DFT results

| Formula | Space group | Theory | Result |
|---|---|---|---|
| N6Ti3W | Cmc2_1 | r2SCAN meta-GGA | volume of the conventional unit cell 439.6 Å³; number of formula units Z 4 |
| AgCo3Cu2Sb6 | R-3 | r2SCAN meta-GGA | unit-cell volume (hexagonal axes) 669.4 Å³; number of formula units Z 3 |
| alpha-calcium | - | DFT (PBE) | volume of the unit cell (4 atoms) 163.1 Å³ |
| Ni4Sb3Te2 | P-6m2 | r2SCAN meta-GGA | conventional cell volume (18 atoms) 355.0 Å³ |
| In3GaN4 | C2/m | GFN1-xTB (tight binding) | unit cell volume 428.6 Å³; number of atoms in the cell 32 |
| bismuth selenobromide | R3m | HSE06+D3(BJ) | conventional cell volume (hexagonal axes) 273.7 Å³; number of atoms in the cell 9; volume per atom 30.41 Å³ |
| InLiSn | F-43m | r2SCAN meta-GGA | unit cell volume 273.6 Å³; number of formula units Z 4 |
| TlCuHgTeSe | Pnma | r²SCAN+rVV10 | unit cell volume (Z = 4) 531.6 Å³ |